First-principles data

| formula | space group | functional | result |
|---|---|---|---|
| NbNi2Ru | P4/mmm | r²SCAN | interband ε2 (0.5 eV) 34; interband ε2 (0.75 eV) 35; interband ε2 (1 eV) 41; interband ε2 (1.25 eV) 53; interband ε2 (1.5 eV) 72; interband ε2 (2 eV) 48 |
| La3Pd3Bi4 | I-43d | r2SCAN+rVV10 | interband ε2 (3 eV) 16; interband ε2 (5 eV) 8.8 |
| YNi2Zn10 | Fmmm | r²SCAN | interband ε2 (0.5 eV) 138; interband ε2 (0.75 eV) 68; interband ε2 (1 eV) 35; interband ε2 (1.25 eV) 26; interband ε2 (1.5 eV) 21; interband ε2 (2 eV) 21 |
| CaRh4In8 | I4/mmm | r²SCAN | interband ε2 (0.5 eV) 83; interband ε2 (0.75 eV) 48; interband ε2 (1 eV) 31; interband ε2 (1.25 eV) 20; interband ε2 (1.5 eV) 13; interband ε2 (2 eV) 10 |
| YRh3Ga2 | P6/mmm | r²SCAN | interband ε2 (3 eV) 10; interband ε2 (5 eV) 6.6 |
| ScAuGa2 | P4/mmm | r²SCAN | interband ε2 (3 eV) 13; interband ε2 (5 eV) 8.4 |
| Sc3Ga2Al | P4/mmm | r²SCAN | interband ε2 (3 eV) 15; interband ε2 (5 eV) 7.9 |
| Sc2Ru5B4 | Pbam | r²SCAN | interband ε2 (0.5 eV) 16; interband ε2 (0.75 eV) 19; interband ε2 (1 eV) 16; interband ε2 (1.25 eV) 15; interband ε2 (1.5 eV) 15; interband ε2 (2 eV) 18 |
| NdAgAs2 | Pnma | r²SCAN | interband ε2 (3 eV) 14; interband ε2 (5 eV) 8.8 |
| Sr2AgZnN | P21/m | r²SCAN | interband ε2 (0.5 eV) 31; interband ε2 (0.75 eV) 27; interband ε2 (1 eV) 12; interband ε2 (1.25 eV) 4.7; interband ε2 (1.5 eV) 4.0; interband ε2 (2 eV) 6.1 |
| Nd6Pd13Zn4 | Im-3m | r²SCAN | interband ε2 (3 eV) 13; interband ε2 (5 eV) 7.1 |
| Y8PtSe4S3 | R-3m | r²SCAN | interband ε2 (0.5 eV) 39; interband ε2 (0.75 eV) 39; interband ε2 (1 eV) 27; interband ε2 (1.25 eV) 16; interband ε2 (1.5 eV) 9.8; interband ε2 (2 eV) 6.0 |
| Mo2FeGaN | P4/mmm | r²SCAN | interband ε2 (3 eV) 16; interband ε2 (5 eV) 11 |
| SmPd2As2 | I4/mmm | r²SCAN | interband ε2 (3 eV) 12; interband ε2 (5 eV) 7.3 |
| Y2MgPt3Ga4 | P-4m2 | r²SCAN | interband ε2 (3 eV) 8.9; interband ε2 (5 eV) 7.6 |
| MgAl2 | P63/mmc | r²SCAN | interband ε2 (3 eV) 7.7; interband ε2 (5 eV) 1.8 |
| Mg3RhIn | Cmcm | r²SCAN | interband ε2 (3 eV) 16; interband ε2 (5 eV) 4.5 |
| YScRhPd | F-43m | r²SCAN | interband ε2 (0.5 eV) 43; interband ε2 (0.75 eV) 39; interband ε2 (1 eV) 23; interband ε2 (1.25 eV) 13; interband ε2 (1.5 eV) 11; interband ε2 (2 eV) 9.2 |
| SrLaPd | Cmcm | r2SCAN+rVV10 | interband ε2 (3 eV) 5.8; interband ε2 (5 eV) 4.1 |
| Sc3SbTe2 | C2/c | r2SCAN+rVV10 | interband ε2 (0.5 eV) 17; interband ε2 (0.75 eV) 5.2; interband ε2 (1 eV) 3.4; interband ε2 (1.25 eV) 3.9; interband ε2 (1.5 eV) 4.9; interband ε2 (2 eV) 6.2 |
| Sc2RhAl3 | R-3m | r²SCAN | interband ε2 (3 eV) 9.6; interband ε2 (5 eV) 8.3 |
| Zr4NiAg | P4/mcc | r²SCAN | interband ε2 (3 eV) 13; interband ε2 (5 eV) 7.6 |
| LaNb2N3 | Immm | r²SCAN | interband ε2 (0.5 eV) 20; interband ε2 (0.75 eV) 40; interband ε2 (1 eV) 18; interband ε2 (1.25 eV) 16; interband ε2 (1.5 eV) 16; interband ε2 (2 eV) 17 |
| HfTiW | Imma | r²SCAN | interband ε2 (3 eV) 20; interband ε2 (5 eV) 9.0 |